DFT results

Mg₂PdAu₄Zn [P4/mmm, No. 123] | r²SCAN | plasma frequency: 7.40 eV | rms Fermi velocity: 10.6 ×10⁵ m/s | resistivity times mean free path: 9.91 ×10⁻¹⁶ Ω m² | lowest plasma frequency: 6.84 eV | highest plasma frequency: 7.66 eV | resistivity times mean free path along best axis: 9.41 ×10⁻¹⁶ Ω m²
CoNiCuGe [F4̄3m, No. 216] | r²SCAN | plasma frequency: 4.89 eV | rms Fermi velocity: 5.78 ×10⁵ m/s | resistivity times mean free path: 12.1 ×10⁻¹⁶ Ω m²
Pd₄PtAu₅ [P1̄, No. 2] | r²SCAN | plasma frequency: 4.68 eV | rms Fermi velocity: 4.63 ×10⁵ m/s | resistivity times mean free path: 12.7 ×10⁻¹⁶ Ω m² | lowest plasma frequency: 3.99 eV | highest plasma frequency: 5.15 eV | resistivity times mean free path along best axis: 11.1 ×10⁻¹⁶ Ω m²
Co₃Ir [P6̄m2, No. 187] | r²SCAN | plasma frequency: 6.21 eV | rms Fermi velocity: 4.67 ×10⁵ m/s | resistivity times mean free path: 7.43 ×10⁻¹⁶ Ω m² | lowest plasma frequency: 5.51 eV | highest plasma frequency: 6.53 eV | resistivity times mean free path along best axis: 7.28 ×10⁻¹⁶ Ω m²
YAu6Zn6 [P6/mmm] | r²SCAN | plasma frequency: 4.72 eV | rms Fermi velocity: 7.92 ×10⁵ m/s | resistivity times mean free path: 18.5 ×10⁻¹⁶ Ω m² | lowest plasma frequency: 4.44 eV | highest plasma frequency: 5.22 eV | resistivity times mean free path along best axis: 16.4 ×10⁻¹⁶ Ω m²
SrCaCu₂Si₂ [P3̄m1, No. 164] | r²SCAN | plasma frequency: 5.04 eV | rms Fermi velocity: 5.30 ×10⁵ m/s | resistivity times mean free path: 13.5 ×10⁻¹⁶ Ω m² | lowest plasma frequency: 1.16 eV | highest plasma frequency: 6.11 eV | resistivity times mean free path along best axis: 9.58 ×10⁻¹⁶ Ω m²
YScRu [I4mm, No. 107] | r²SCAN | plasma frequency: 3.00 eV | rms Fermi velocity: 4.51 ×10⁵ m/s | resistivity times mean free path: 26.4 ×10⁻¹⁶ Ω m² | lowest plasma frequency: 2.17 eV | highest plasma frequency: 4.19 eV | resistivity times mean free path along best axis: 14.8 ×10⁻¹⁶ Ω m²
PtGe13Si17P [Pm] | r²SCAN | plasma frequency: 1.09 eV | rms Fermi velocity: 3.82 ×10⁵ m/s | resistivity times mean free path: 187 ×10⁻¹⁶ Ω m² | lowest plasma frequency: 0.34 eV | highest plasma frequency: 1.74 eV | resistivity times mean free path along best axis: 85.2 ×10⁻¹⁶ Ω m²
NiHf2N2 [I4/mmm] | r²SCAN | plasma frequency: 4.93 eV | rms Fermi velocity: 5.80 ×10⁵ m/s | resistivity times mean free path: 12.3 ×10⁻¹⁶ Ω m² | lowest plasma frequency: 3.80 eV | highest plasma frequency: 5.41 eV | resistivity times mean free path along best axis: 10.9 ×10⁻¹⁶ Ω m²
MgAg₄ [C2/m, No. 12] | r²SCAN | plasma frequency: 8.17 eV | rms Fermi velocity: 12.8 ×10⁵ m/s | resistivity times mean free path: 9.71 ×10⁻¹⁶ Ω m² | lowest plasma frequency: 7.87 eV | highest plasma frequency: 8.64 eV | resistivity times mean free path along best axis: 8.81 ×10⁻¹⁶ Ω m²
Pd₃Se₄ [R3̄m, No. 166] | r2SCAN+rVV10 | plasma frequency: 4.61 eV | rms Fermi velocity: 6.75 ×10⁵ m/s | resistivity times mean free path: 16.1 ×10⁻¹⁶ Ω m² | lowest plasma frequency: 3.43 eV | highest plasma frequency: 5.10 eV | resistivity times mean free path along best axis: 13.2 ×10⁻¹⁶ Ω m²
YIr2CuB [P4/mmm] | r²SCAN | plasma frequency: 3.82 eV | rms Fermi velocity: 7.49 ×10⁵ m/s | resistivity times mean free path: 25.8 ×10⁻¹⁶ Ω m² | lowest plasma frequency: 3.24 eV | highest plasma frequency: 4.78 eV | resistivity times mean free path along best axis: 17.2 ×10⁻¹⁶ Ω m²
Sc₃SbS [C2/c, No. 15] | r²SCAN | plasma frequency: 1.78 eV | rms Fermi velocity: 1.91 ×10⁵ m/s | resistivity times mean free path: 31.6 ×10⁻¹⁶ Ω m² | lowest plasma frequency: 1.56 eV | highest plasma frequency: 2.02 eV | resistivity times mean free path along best axis: 25.4 ×10⁻¹⁶ Ω m²
Zr₂Al₃Si₂ [C2/m, No. 12] | r²SCAN | plasma frequency: 4.33 eV | rms Fermi velocity: 5.66 ×10⁵ m/s | resistivity times mean free path: 15.9 ×10⁻¹⁶ Ω m² | lowest plasma frequency: 4.00 eV | highest plasma frequency: 4.56 eV | resistivity times mean free path along best axis: 14.5 ×10⁻¹⁶ Ω m²
Ba₃RhPd [P2₁/m, No. 11] | r²SCAN | plasma frequency: 2.12 eV | rms Fermi velocity: 3.23 ×10⁵ m/s | resistivity times mean free path: 37.3 ×10⁻¹⁶ Ω m² | lowest plasma frequency: 1.83 eV | highest plasma frequency: 2.41 eV | resistivity times mean free path along best axis: 30.5 ×10⁻¹⁶ Ω m²
Ni₂Ge [P4/nmm, No. 129] | r²SCAN | plasma frequency: 3.13 eV | rms Fermi velocity: 3.94 ×10⁵ m/s | resistivity times mean free path: 23.3 ×10⁻¹⁶ Ω m² | lowest plasma frequency: 2.75 eV | highest plasma frequency: 3.30 eV | resistivity times mean free path along best axis: 20.0 ×10⁻¹⁶ Ω m²
LiRh₂Si₂ [P4/mbm, No. 127] | r²SCAN | plasma frequency: 4.24 eV | rms Fermi velocity: 6.53 ×10⁵ m/s | resistivity times mean free path: 19.3 ×10⁻¹⁶ Ω m² | lowest plasma frequency: 4.09 eV | highest plasma frequency: 4.54 eV | resistivity times mean free path along best axis: 16.5 ×10⁻¹⁶ Ω m²
ZrNbNiSi₂ [C2/m, No. 12] | r²SCAN | plasma frequency: 3.09 eV | rms Fermi velocity: 3.38 ×10⁵ m/s | resistivity times mean free path: 18.5 ×10⁻¹⁶ Ω m² | lowest plasma frequency: 2.99 eV | highest plasma frequency: 3.22 eV | resistivity times mean free path along best axis: 17.6 ×10⁻¹⁶ Ω m²
LuCuSi [P6₃/mmc, No. 194] | r²SCAN | plasma frequency: 3.23 eV | rms Fermi velocity: 4.46 ×10⁵ m/s | resistivity times mean free path: 24.9 ×10⁻¹⁶ Ω m² | lowest plasma frequency: 2.27 eV | highest plasma frequency: 3.62 eV | resistivity times mean free path along best axis: 20.3 ×10⁻¹⁶ Ω m²
HfZr₂NiAg₂Al₃ [Amm2, No. 38] | r²SCAN | plasma frequency: 2.21 eV | rms Fermi velocity: 2.73 ×10⁵ m/s | resistivity times mean free path: 31.0 ×10⁻¹⁶ Ω m² | lowest plasma frequency: 1.49 eV | highest plasma frequency: 3.16 eV | resistivity times mean free path along best axis: 17.1 ×10⁻¹⁶ Ω m²
HfNi₆Al [P4/mmm, No. 123] | r²SCAN | plasma frequency: 2.83 eV | rms Fermi velocity: 2.63 ×10⁵ m/s | resistivity times mean free path: 21.3 ×10⁻¹⁶ Ω m² | lowest plasma frequency: 2.50 eV | highest plasma frequency: 2.98 eV | resistivity times mean free path along best axis: 19.8 ×10⁻¹⁶ Ω m²
V7Ir [I4/mmm] | r²SCAN | plasma frequency: 5.09 eV | rms Fermi velocity: 3.80 ×10⁵ m/s | resistivity times mean free path: 7.99 ×10⁻¹⁶ Ω m² | lowest plasma frequency: 4.01 eV | highest plasma frequency: 5.55 eV | resistivity times mean free path along best axis: 6.74 ×10⁻¹⁶ Ω m²
La₄GaAsSe₂ [P2/m, No. 10] | r2SCAN+rVV10 | plasma frequency: 1.91 eV | rms Fermi velocity: 3.77 ×10⁵ m/s | resistivity times mean free path: 53.7 ×10⁻¹⁶ Ω m² | lowest plasma frequency: 1.86 eV | highest plasma frequency: 1.96 eV | resistivity times mean free path along best axis: 49.0 ×10⁻¹⁶ Ω m²
Ba₂ZnGa₄Si₃ [P4̄m2, No. 115] | r²SCAN | plasma frequency: 4.75 eV | rms Fermi velocity: 8.50 ×10⁵ m/s | resistivity times mean free path: 20.3 ×10⁻¹⁶ Ω m² | lowest plasma frequency: 1.30 eV | highest plasma frequency: 5.74 eV | resistivity times mean free path along best axis: 14.1 ×10⁻¹⁶ Ω m²
YSc6S8 [Fm-3m] | r²SCAN | plasma frequency: 4.41 eV | rms Fermi velocity: 6.04 ×10⁵ m/s | resistivity times mean free path: 16.2 ×10⁻¹⁶ Ω m²
NiPdZnGa [P4mm, No. 99] | r²SCAN | plasma frequency: 6.60 eV | rms Fermi velocity: 7.19 ×10⁵ m/s | resistivity times mean free path: 8.33 ×10⁻¹⁶ Ω m² | lowest plasma frequency: 6.53 eV | highest plasma frequency: 6.74 eV | resistivity times mean free path along best axis: 8.26 ×10⁻¹⁶ Ω m²
Sr₂GaSn [P2₁/m, No. 11] | r²SCAN | plasma frequency: 2.16 eV | rms Fermi velocity: 3.58 ×10⁵ m/s | resistivity times mean free path: 39.9 ×10⁻¹⁶ Ω m² | lowest plasma frequency: 1.16 eV | highest plasma frequency: 2.89 eV | resistivity times mean free path along best axis: 23.7 ×10⁻¹⁶ Ω m²
YRhGa₆ [P4/mmm, No. 123] | r²SCAN | plasma frequency: 5.40 eV | rms Fermi velocity: 8.60 ×10⁵ m/s | resistivity times mean free path: 15.0 ×10⁻¹⁶ Ω m² | lowest plasma frequency: 4.82 eV | highest plasma frequency: 5.66 eV | resistivity times mean free path along best axis: 13.6 ×10⁻¹⁶ Ω m²
Zr₆FePd₂ [P6̄2m, No. 189] | r²SCAN | plasma frequency: 2.74 eV | rms Fermi velocity: 2.42 ×10⁵ m/s | resistivity times mean free path: 18.1 ×10⁻¹⁶ Ω m² | lowest plasma frequency: 2.02 eV | highest plasma frequency: 3.78 eV | resistivity times mean free path along best axis: 9.90 ×10⁻¹⁶ Ω m²
Zn3Al [C2/m] | r²SCAN | plasma frequency: 10.56 eV | rms Fermi velocity: 15.4 ×10⁵ m/s | resistivity times mean free path: 6.99 ×10⁻¹⁶ Ω m² | lowest plasma frequency: 9.87 eV | highest plasma frequency: 11.08 eV | resistivity times mean free path along best axis: 6.54 ×10⁻¹⁶ Ω m²
Bi₅O₂S₅ [C2/m, No. 12] | r²SCAN | plasma frequency: 1.76 eV | rms Fermi velocity: 3.49 ×10⁵ m/s | resistivity times mean free path: 60.9 ×10⁻¹⁶ Ω m² | lowest plasma frequency: 1.44 eV | highest plasma frequency: 2.05 eV | resistivity times mean free path along best axis: 48.1 ×10⁻¹⁶ Ω m²
Y₆Pt₂S [P2₁/c, No. 14] | r²SCAN | plasma frequency: 1.71 eV | rms Fermi velocity: 1.87 ×10⁵ m/s | resistivity times mean free path: 34.6 ×10⁻¹⁶ Ω m² | lowest plasma frequency: 1.54 eV | highest plasma frequency: 1.79 eV | resistivity times mean free path along best axis: 31.6 ×10⁻¹⁶ Ω m²